Task: estimate the r2SCAN + spin-orbit coupling result for electrons in β-F$_{6}$Na$_{2}$Th (remark: The electrons are so heavy that they may hop rather than move in bands, which the calculation assumes).
Answer: Seebeck coefficient at 600 K (doping 1e+18 per cm³) -851 μV/K, Seebeck coefficient at 600 K (doping 1e+19 per cm³) -652 μV/K, Seebeck coefficient at 600 K (doping 1e+20 per cm³) -454 μV/K and Seebeck coefficient at 600 K (doping 1e+21 per cm³) -253 μV/K

Task: estimate the r2SCAN + spin-orbit coupling result for electrons in CuGaSeS in I2$_{1}$2$_{1}$2$_{1}$, No. 24.
Answer: Seebeck coefficient at 600 K (doping 1e+18 per cm³) -330 μV/K, Seebeck coefficient at 600 K (doping 1e+19 per cm³) -153 μV/K and Seebeck coefficient at 600 K (doping 1e+20 per cm³) -51 μV/K

Task: estimate the HSE06 + spin-orbit coupling result for holes in BaGe$_{2}$P$_{2}$ in P4$_{2}$mc, No. 105.
Answer: Seebeck coefficient at 600 K (doping 1e+18 per cm³) 452 μV/K, Seebeck coefficient at 600 K (doping 1e+19 per cm³) 260 μV/K, Seebeck coefficient at 600 K (doping 1e+20 per cm³) 112 μV/K and Seebeck coefficient at 600 K (doping 1e+21 per cm³) 70 μV/K

Q: What does HSE06 + spin-orbit coupling give for electrons in Zn$_{4}$SeS$_{3}$ in P$\bar{4}$3m, No. 215?
A: The Seebeck coefficient at 600 K (doping 1e+18 per cm³) is -373 μV/K, the Seebeck coefficient at 600 K (doping 1e+19 per cm³) is -186 μV/K and the Seebeck coefficient at 600 K (doping 1e+20 per cm³) is -59 μV/K.

Task: estimate the HSE06 + spin-orbit coupling result for electrons in Ba$_{2}$Sc$_{2}$(B$_{2}$O$_{5}$)(BO$_{3}$)$_{2}$ in C2/c, No. 15.
Answer: Seebeck coefficient at 600 K (doping 1e+18 per cm³) -682 μV/K, Seebeck coefficient at 600 K (doping 1e+19 per cm³) -483 μV/K, Seebeck coefficient at 600 K (doping 1e+20 per cm³) -285 μV/K and Seebeck coefficient at 600 K (doping 1e+21 per cm³) -80 μV/K

Q: What does r2SCAN + spin-orbit coupling give for electrons in HfZr$_{3}$S$_{8}$ in R$\bar{3}$m, No. 166 (remark: The undoped crystal's own electrons and holes change the coefficient by 10 μV/K or more up to 10¹⁸ per cm³ at 900 K, and the second set's often at heavier doping and lower temperature too. Those values hang on the gap, and on giving electrons and holes the same relaxation time. r2SCAN usually makes a gap too narrow. HSE06 gives these bands a gap of 1.60 eV)?
A: The Seebeck coefficient at 600 K (doping 1e+18 per cm³) is -642 μV/K, the Seebeck coefficient at 600 K (doping 1e+19 per cm³) is -444 μV/K, the Seebeck coefficient at 600 K (doping 1e+20 per cm³) is -252 μV/K and the Seebeck coefficient at 600 K (doping 1e+21 per cm³) is -94 μV/K.

Task: estimate the HSE06 + spin-orbit coupling result for electrons in Sb$_{2}$S$_{3}$ (antimony trisulfide) in C2/m, No. 12.
Answer: Seebeck coefficient at 600 K (doping 1e+18 per cm³) -512 μV/K, Seebeck coefficient at 600 K (doping 1e+19 per cm³) -321 μV/K, Seebeck coefficient at 600 K (doping 1e+20 per cm³) -160 μV/K and Seebeck coefficient at 600 K (doping 1e+21 per cm³) -43 μV/K

Task: estimate the HSE06 + spin-orbit coupling result for electrons in SbB$_{2}$O$_{4}$F in P3$_{2}$, No. 145.
Answer: Seebeck coefficient at 600 K (doping 1e+18 per cm³) -741 μV/K, Seebeck coefficient at 600 K (doping 1e+19 per cm³) -543 μV/K, Seebeck coefficient at 600 K (doping 1e+20 per cm³) -345 μV/K and Seebeck coefficient at 600 K (doping 1e+21 per cm³) -151 μV/K

Q: What does r2SCAN + spin-orbit coupling give for electrons in yavapaiite-type SrGe(PO$_{4}$)$_{2}$ in C2/m, No. 12?
A: The Seebeck coefficient at 600 K (doping 1e+18 per cm³) is -558 μV/K, the Seebeck coefficient at 600 K (doping 1e+19 per cm³) is -362 μV/K, the Seebeck coefficient at 600 K (doping 1e+20 per cm³) is -191 μV/K and the Seebeck coefficient at 600 K (doping 1e+21 per cm³) is -95 μV/K.

Task: estimate the HSE06 + spin-orbit coupling result for electrons in ZnAu2O4 in I41/a.
Answer: Seebeck coefficient at 600 K (doping 1e+18 per cm³) -797 μV/K, Seebeck coefficient at 600 K (doping 1e+19 per cm³) -599 μV/K, Seebeck coefficient at 600 K (doping 1e+20 per cm³) -400 μV/K and Seebeck coefficient at 600 K (doping 1e+21 per cm³) -204 μV/K

Task: estimate the r2SCAN + spin-orbit coupling result for electrons in KCd$_{4}$As$_{3}$ in R$\bar{3}$m, No. 166 (remark: The undoped crystal's own electrons and holes change the coefficient by 10 μV/K or more up to 10¹⁹ per cm³ at 300 K, up to 10¹⁹ at 600 K and up to 10¹⁹ at 900 K, and the second set's often at heavier doping and lower temperature too. Those values hang on the gap, and on giving electrons and holes the same relaxation time. r2SCAN usually makes a gap too narrow).
Answer: Seebeck coefficient at 600 K (doping 1e+18 per cm³) -86 μV/K, Seebeck coefficient at 600 K (doping 1e+19 per cm³) -99 μV/K and Seebeck coefficient at 600 K (doping 1e+20 per cm³) -46 μV/K

Task: estimate the r2SCAN + spin-orbit coupling result for electrons in SrGa$_{2}$As$_{2}$ in P2/m, No. 10 (remark: The undoped crystal's own electrons and holes change the coefficient by 10 μV/K or more up to 10¹⁸ per cm³ at 900 K, and the second set's often at heavier doping and lower temperature too. Those values hang on the gap, and on giving electrons and holes the same relaxation time. r2SCAN usually makes a gap too narrow. HSE06 gives these bands a gap of 0.83 eV).
Answer: Seebeck coefficient at 600 K (doping 1e+18 per cm³) -402 μV/K, Seebeck coefficient at 600 K (doping 1e+19 per cm³) -233 μV/K, Seebeck coefficient at 600 K (doping 1e+20 per cm³) -155 μV/K and Seebeck coefficient at 600 K (doping 1e+21 per cm³) -81 μV/K

Q: What does HSE06 + spin-orbit coupling give for electrons in calciotantite (CaTa$_{4}$O$_{11}$)?
A: The Seebeck coefficient at 600 K (doping 1e+18 per cm³) is -740 μV/K, the Seebeck coefficient at 600 K (doping 1e+19 per cm³) is -541 μV/K, the Seebeck coefficient at 600 K (doping 1e+20 per cm³) is -345 μV/K and the Seebeck coefficient at 600 K (doping 1e+21 per cm³) is -161 μV/K.

Task: estimate the r2SCAN + spin-orbit coupling result for holes in Mg$_{3}$ZnO$_{4}$ in Pm$\bar{3}$m, No. 221.
Answer: Seebeck coefficient at 600 K (doping 1e+18 per cm³) 747 μV/K, Seebeck coefficient at 600 K (doping 1e+19 per cm³) 549 μV/K, Seebeck coefficient at 600 K (doping 1e+20 per cm³) 350 μV/K and Seebeck coefficient at 600 K (doping 1e+21 per cm³) 153 μV/K

Q: What does r2SCAN + spin-orbit coupling give for holes in HfB$_{2}$O$_{5}$ in P2$_{1}$/c, No. 14?
A: The Seebeck coefficient at 600 K (doping 1e+18 per cm³) is 820 μV/K, the Seebeck coefficient at 600 K (doping 1e+19 per cm³) is 622 μV/K, the Seebeck coefficient at 600 K (doping 1e+20 per cm³) is 424 μV/K and the Seebeck coefficient at 600 K (doping 1e+21 per cm³) is 230 μV/K.

Task: estimate the r2SCAN + spin-orbit coupling result for holes in MgCd3Te4 in Amm2.
Answer: Seebeck coefficient at 600 K (doping 1e+18 per cm³) 583 μV/K, Seebeck coefficient at 600 K (doping 1e+19 per cm³) 386 μV/K, Seebeck coefficient at 600 K (doping 1e+20 per cm³) 199 μV/K and Seebeck coefficient at 600 K (doping 1e+21 per cm³) 64 μV/K